Computed values

Task: estimate the MACE-MPA-0+D3(BJ) (machine-learned potential) result for BiSb3Te6 in Cm.
Answer: unit cell volume 643.7 Å³, number of formula units Z 2 and volume per atom 32.18 Å³

Task: estimate the PET-MAD-S 1.6 (machine-learned potential) result for Ge2MoSi2W in Cmmm.
Answer: unit cell volume 170.0 Å³, number of formula units Z 2 and volume per atom 14.17 Å³